{"compound": "Sc3ZrIr2Rh2", "space_group": "P4mm", "method": "r2SCAN meta-GGA", "volume of the conventional unit cell [Å³]": 135.7, "number of atoms in the cell": 8}
{"compound": "trigonal MoTaNbC₃", "space_group": "P3̄m1", "method": "DFT (PBEsol)", "volume of the conventional unit cell (12 atoms) [Å³]": 128.4}
{"compound": "orthorhombic YCuSSe", "space_group": "Cmm2", "method": "r2SCAN+SOC", "volume of the conventional unit cell (16 atoms) [Å³]": 349.9}
{"compound": "orthorhombic Sc₃Sn₄B", "space_group": "P222₁", "method": "r2SCAN meta-GGA", "volume of the conventional unit cell (Z = 8) [Å³]": 1350, "volume per atom [Å³]": 21.09}
{"compound": "Li2LaSi2", "space_group": "P4/mmm", "method": "vdW-DF2", "volume of the conventional unit cell [Å³]": 110.0, "number of formula units Z": 1}
{"compound": "CaHCl", "space_group": "P63/mmc", "method": "WC", "volume of the conventional unit cell [Å³]": 99.10, "number of atoms in the cell": 6}
{"compound": "orthorhombic TmTa₅B₁₂", "space_group": "Immm", "method": "r2SCAN meta-GGA", "volume of the conventional unit cell [Å³]": 337.7, "number of atoms in the cell": 36}
{"compound": "monoclinic GeSi₂O₆", "space_group": "C2", "method": "r2SCAN meta-GGA", "volume of the conventional unit cell [Å³]": 232.4, "number of formula units Z": 2}
{"compound": "hexagonal Sc₂TiAl₃", "space_group": "P6₃/mmc", "method": "r2SCAN meta-GGA", "volume of the conventional unit cell [Å³]": 226.2, "number of atoms in the cell": 12, "volume per atom [Å³]": 18.85}
{"compound": "trigonal ordered Si₀.₅Sn₀.₅", "space_group": "P3m1", "method": "PET-OMat-S (machine-learned potential)", "volume of the conventional unit cell [Å³]": 559.5, "number of atoms in the cell": 20}
{"compound": "monoclinic silver antimonate", "space_group": "C2/m", "method": "DFT (PBEsol)", "volume of the conventional unit cell [Å³]": 281.1, "number of atoms in the cell": 20}
{"compound": "B6N5P", "space_group": "Cm", "method": "GFN1-xTB (tight binding)", "volume of the conventional unit cell (24 atoms) [Å³]": 165.2, "volume per atom [Å³]": 6.885}
{"compound": "tetragonal TiNb₂Rh₉", "space_group": "P4/mmm", "method": "r2SCAN meta-GGA", "volume of the conventional unit cell (Z = 1) [Å³]": 171.4, "volume per atom [Å³]": 14.28}
{"compound": "half-Heusler MnCoSb", "space_group": "F4̄3m", "method": "r2SCAN meta-GGA", "volume of the conventional unit cell [Å³]": 199.7, "number of atoms in the cell": 12}
{"compound": "hexagonal SrPtZn", "space_group": "P6̄m2", "method": "PET-OMAD-S (machine-learned potential)", "volume of the conventional unit cell (Z = 1) [Å³]": 68.62}
{"compound": "trigonal K₃H₂F", "space_group": "P3̄m1", "method": "rSCAN", "volume of the conventional unit cell (6 atoms) [Å³]": 125.1}
{"compound": "La5U2S12", "space_group": "C2/m", "method": "r2SCAN+rVV10", "volume of the conventional unit cell [Å³]": 1047, "number of atoms in the cell": 38}
{"compound": "orthorhombic Fe₄RuCoAl₆", "space_group": "Cmmm", "method": "r2SCAN meta-GGA", "volume of the conventional unit cell [Å³]": 290.5, "number of atoms in the cell": 24, "volume per atom [Å³]": 12.11}
{"compound": "orthorhombic HfTi₃O₈", "space_group": "C222", "method": "PET-OMAD-S (machine-learned potential)", "volume of the conventional unit cell [Å³]": 286.6, "number of formula units Z": 2, "volume per atom [Å³]": 11.94}
{"compound": "ScTi2Al", "space_group": "I4/mmm", "method": "DFT (PBE)", "volume of the conventional unit cell [Å³]": 145.9, "number of atoms in the cell": 8, "volume per atom [Å³]": 18.24}
{"compound": "orthorhombic CdAgPO₄", "space_group": "Cmcm", "method": "DFT (PBEsol)", "volume of the conventional unit cell [Å³]": 346.2, "number of formula units Z": 4, "volume per atom [Å³]": 12.36}
{"compound": "cubic NbOsAs", "space_group": "F4̄3m", "method": "DFT (PBEsol)", "volume of the conventional unit cell [Å³]": 211.5, "number of formula units Z": 4}
{"compound": "tetragonal BaLaMgFeO₅", "space_group": "P4mm", "method": "HSE06 hybrid DFT", "volume of the conventional unit cell (Z = 1) [Å³]": 122.4}
{"compound": "tetragonal AuGaSnS₄", "space_group": "I4̄", "method": "PET-OMAD-S (machine-learned potential)", "volume of the conventional unit cell (Z = 2) [Å³]": 320.9}
{"compound": "monoclinic NiAsP", "space_group": "Cc", "method": "r2SCAN meta-GGA", "volume of the conventional unit cell [Å³]": 194.3, "number of atoms in the cell": 12}
{"compound": "monoclinic CaLaZnSbO₆", "space_group": "Cm", "method": "DFT (PBEsol)", "volume of the conventional unit cell [Å³]": 247.5, "number of formula units Z": 2, "volume per atom [Å³]": 12.37}
{"compound": "face-centered cubic cobalt", "method": "DFT-LDA", "volume of the conventional unit cell [Å³]": 40.07, "number of atoms in the cell": 4}
{"compound": "tetragonal TiIrCoAl", "space_group": "P4mm", "method": "r2SCAN meta-GGA", "volume of the conventional unit cell (4 atoms) [Å³]": 52.80}
{"compound": "rhombohedral sodium lanthanum sulfide", "space_group": "R3̄m", "method": "DFT (PBEsol)", "volume of the conventional unit cell (hexagonal axes) [Å³]": 297.1, "number of formula units Z": 3}
{"compound": "tetragonal Cu₂VGe", "space_group": "P4/mmm", "method": "r2SCAN meta-GGA", "volume of the conventional unit cell [Å³]": 51.64, "number of atoms in the cell": 4, "volume per atom [Å³]": 12.91}
{"compound": "tetragonal LaPdGeP", "space_group": "P4/nmm", "method": "DFT (PBEsol)", "volume of the conventional unit cell (Z = 2) [Å³]": 165.5}
{"compound": "monoclinic K₃TcN₃", "space_group": "P2₁/c", "method": "r2SCAN meta-GGA", "volume of the conventional unit cell [Å³]": 543.8, "number of atoms in the cell": 28}